r²SCAN+rVV10 gives Pd3Na2O4 (space group Immm) an atomic volume of 12.0 Å3/atom.
r2SCAN gives FeNi3 (space group P4/mmm) a ρ × λ (worst axis) of 9.13 ×10⁻¹⁶ Ω m² and a current spin polarisation P of 44 %.